We ran r2SCAN+rVV10 on USn$_2$Cl$_8$ (#12) and found that its V$_{zz}$(Sn) is -10.3 ×10²¹ V/m² and its η$_Q$(Sn) is 0.18.